First-principles data

S_F in tetragonal yttrium oxyfluoride was studied in r2SCAN with HSE06 band edges, where its spectral width of the emission at T = 300 K (e⁻ capture, initial q = 0) equals 0.68 eV.
Within r2SCAN+D3(BJ), neutral V_C in Hf3ZrC2N2 (C2/m) (32-atom cell) is found to have a near-Fermi-level density of states (DOS, window half-width ≈ 0.4 eV) of 0.236 states/eV per atom.